1. ZnPd3 in I4/mmm: HSE12s unit cell volume (Z = 2) 117.5 Å³
2. In3Ga3As4Sb2 in P3m1: PET-OMAD-S (machine-learned potential) conventional cell volume (Z = 1) 329.4 Å³
3. ScCsO2 in I-42d: r2SCAN unit cell volume (Z = 4) 331.4 Å³, volume per atom 20.71 Å³
4. Gd2CCl in R-3m: r2SCAN conventional cell volume (hexagonal axes, 12 atoms) 243.0 Å³
5. AuPtCaSr in C2: r2SCAN unit cell volume 206.9 Å³, number of atoms in the cell 8
6. Rh2Ti in Cmmm: PET-OMAD-S (machine-learned potential) cell volume V 167.4 Å³, number of formula units Z 4, volume per atom 13.95 Å³
7. Al7Cu in Fm-3m: PET-OMat-S (machine-learned potential) cell volume (Z = 4) 501.2 Å³
8. AuNaH3 in C2/m: r2SCAN conventional cell volume 229.6 Å³, number of formula units Z 4
9. Rh2Mo in I4/mmm: TM unit cell volume 85.80 Å³, number of atoms in the cell 6
10. WAlN2 in P3m1: r2SCAN cell volume V 44.36 Å³, number of atoms in the cell 4
11. AuTl3K4O8 in C2/m: r2SCAN unit cell volume (32 atoms) 509.4 Å³, volume per atom 15.92 Å³
12. MgO in F-43m: PW91 cell volume V 99.30 Å³, number of formula units Z 4